Computed values

Pd3Ba [R-3m, #166]
functional: DFT-r2SCAN
unit cell volume (hexagonal axes): 734.0 Å³
number of atoms in the cell: 36
volume per atom: 20.39 Å³